DFT results

When ZrWSi (P3m1, trigonal) is calculated with PBEsol, the direction-averaged resistivity scaling figure of merit (ρ_0λ) is 14.67 10⁻¹⁶ Ω m², the (ρλ)_ab is 12.04 10⁻¹⁶ Ω m², the ρλ along the c-axis is 26.10 10⁻¹⁶ Ω m², the Poisson's ratio (Voigt–Reuss–Hill average) is 0.393, the longitudinal wave velocity of the polycrystalline aggregate is 4.658 km s⁻¹ and the v_t (polycrystal) is 1.955 km s⁻¹.
We ran PBEsol on AlNbC₂ (P3m1, trigonal) and found that its direction-averaged resistivity scaling figure of merit (ρ_0λ) is 31.69 10⁻¹⁶ Ω m², its (ρλ)_ab is 30.53 10⁻¹⁶ Ω m², its ρλ along the c-axis is 34.31 10⁻¹⁶ Ω m², its Poisson's ratio (Voigt–Reuss–Hill average) is 0.335, its longitudinal wave velocity of the polycrystalline aggregate is 7.642 km s⁻¹ and its v_t (polycrystal) is 3.806 km s⁻¹.